| formula | space group | functional | result |
|---|---|---|---|
| CoSn4Bi | C2/c | r2SCAN meta-GGA | cell volume (Z = 4) 628.3 Å³; volume per atom 26.18 Å³ |
| AgCoBa2N | P4/mmm | r2SCAN+rVV10 | cell volume (5 atoms) 116.5 Å³ |
| AlPtTi6 | Pm-3 | r2SCAN meta-GGA | cell volume (Z = 1) 129.7 Å³ |
| C19H11NO2RuS | P-1 | r2SCAN+rVV10 | cell volume 758.1 Å³; number of atoms in the cell 70 |
| Sc9Cu5Tl4S18 | P31m | r2SCAN+rVV10 | cell volume 775.4 Å³; number of atoms in the cell 36 |
| V2O5 | Cm | WC | cell volume 501.4 Å³; number of formula units Z 6 |
| pyrochlore Ti2La2O7 | Fd-3m | GGA-PBEsol | cell volume (88 atoms) 1110 Å³ |
| FeP2S4 | C2/m | GGA-PBEsol | cell volume 222.4 Å³; number of formula units Z 2; volume per atom 15.88 Å³ |
| ordered Ge2Al0.5In0.5N | P-6m2 | PET-OMAD-S (machine-learned potential) | cell volume (8 atoms) 134.2 Å³ |
| MnInAl2 | I4/mmm | r2SCAN meta-GGA | cell volume 136.5 Å³; number of formula units Z 2 |
| ordered In0.4Ga0.4Al0.2As | Cm | DFT-LDA | cell volume 483.4 Å³; number of atoms in the cell 20 |
| HfS2O6 | P21/c | r2SCAN meta-GGA | cell volume (Z = 2) 263.5 Å³ |
| SnS | P21/m | r2SCAN+rVV10 | cell volume 96.88 Å³; number of atoms in the cell 4 |
| ordered ZrTe1.5Se0.5 | P-3m1 | r2SCAN+rVV10 | cell volume (12 atoms) 358.1 Å³ |
| MoPbF6 | R-3 | GGA-PBEsol | cell volume (hexagonal axes, Z = 3) 453.8 Å³ |
| WAs2 | P6222 | GGA-PBEsol | cell volume 143.3 Å³; number of atoms in the cell 9 |